I4/mmm Gd2BiO2(001)/Fm-3m LiF(100) junction / r2SCAN+rVV10 / shortest distance across: 3.39 Å / interface dipole: 0.233 eV
Cs2RbBi in P63/mmc / r2SCAN+rVV10 / electrons per atom (filled shells, Cs 5p): 6.0 / band centre from the valence band top (filled shells, Cs 5p): -10.03 eV / electrons per atom (filled shells, Rb 4p): 6.0 / band centre from the valence band top (filled shells, Rb 4p): -12.40 eV / electrons per atom (filled shells, Bi 6s): 1.8 / band centre from the valence band top (filled shells, Bi 6s): -8.91 eV
CrNb2O6 (chromium niobium oxide) in C2/m / r2SCAN+U / quadrupole coupling size (Nb): 55.4 MHz / highest NQR line (Nb): 9.01 MHz
Li6CuB4O10 in P1 / DFT-r2SCAN / magnetisation: 0.060 T
Pr4Cu4O11 (praseodymium copper oxide) in P2/m / r2SCAN+U / density: 7.31 g/cm³
Al4N2PAs in Pmm2 / TM / density of states within about 0.2 eV of the Fermi level: 0.115 states/eV per atom
Zr2Pd3Cu4 intermetallic in C2/m / DFT-r2SCAN / mean Bader basin volume (Zr): 12.8 Å³ / mean Bader basin volume (Pd): 17.8 Å³ / mean Bader basin volume (Cu): 13.6 Å³
C7H12N4O3S in P21 / r2SCAN + SOC / valence spin splitting: 0.00 meV / conduction spin splitting: 0.00 meV
Fr4CdAs2 (francium cadmium arsenide) in R-3m / r2SCAN+rVV10 / mean electron mass: 0.23 electron masses
CdNiC2O6 in R-3, biaxial ε∥ = +1%, (0001) plane / SevenNet-0 (machine-learned potential) / lowest optical phonon at the zone centre (negative if imaginary): 118.5 cm⁻¹
LiPt2CdH (lithium platinum cadmium hydride) in P4/mmm / DFT-r2SCAN / field gradient Vzz (H): 0.01 ×10²¹ V/m²
CaNiCu11 intermetallic in C2/m / DFT-r2SCAN / elastic constant (C46): -0.6 GPa
NaErO2 (sodium erbium oxide) in C2/c / DFT-r2SCAN / elastic constant (C46): -10.7 GPa
K2Ag2ThS4 in C2/m, +1.6% uniaxial strain along [100], other dimensions held / DFT-HSE06 / theoretical band gap: 2.43 eV
ordered SnSe0.5Te0.5 in Cm / r2SCAN+rVV10 / shortest distance from Te to its first shell of neighbours: 2.974 Å / longest distance from Te to its first shell of neighbours: 3.379 Å
MnF2 in Fm-3m / r2SCAN + SOC / magnetic anisotropy constant: 0.20 MJ/m³ / magnetic anisotropy energy: 0.043 meV per magnetic atom
BaRh2In5 intermetallic in Immm / DFT-r2SCAN / interband ε2 (0.5 eV): 52 / interband ε2 (0.75 eV): 44 / interband ε2 (1 eV): 33 / interband ε2 (1.25 eV): 25 / interband ε2 (1.5 eV): 23 / interband ε2 (2 eV): 16
In2TaNb2S6 (indium tantalum niobium sulfide) in R32 / r2SCAN+rVV10 / mean Bader charge (In): 0.66 e / mean Bader charge (Ta): 1.74 e / mean Bader charge (Nb): 1.58 e / mean Bader charge (S): -1.04 e
KBePaS4 (potassium beryllium protactinium sulfide) in P21/m / DFT-HSE06 / theoretical least direct gap: 1.91 eV / theoretical band gap with spin-orbit coupling: 1.73 eV / theoretical least direct gap with spin-orbit coupling: 1.73 eV
Sc2RhAu6 intermetallic in C2/m / DFT-r2SCAN / absorption of a small sphere in water (400 to 700 nm): 14 μm²/μm³ / absorption of a small sphere in water (700 to 1350 nm): 5.5 μm²/μm³
strontium hexafluorozirconate (SrZrF6) in Fm-3m / DFT-r2SCAN / theoretical band gap: 7.80 eV
spinel Y2MgSe4 / r2SCAN+rVV10 / shear modulus: 20.7 GPa / Young's modulus: 55.5 GPa / Poisson ratio: 0.34 / density: 4.42 g/cm³ / hydrostatic bulk modulus: 58.1 GPa / universal anisotropy index: 0.55
MoIrGe (molybdenum iridium germanide) in F-43m / PBEsol+SOC / energy of formation: -0.12 eV per atom
Rb16Th8Se25 (rubidium thorium selenide) in P1 / the Bethe-Salpeter equation (on r2SCAN's bands) / binding energy of the lowest singlet exciton by the Bethe-Salpeter equation: 0.979 eV / separation of the lowest singlet from the first that isn't dark: 0.000 meV / height of the lowest singlet exciton above the lowest triplet: 382.4 meV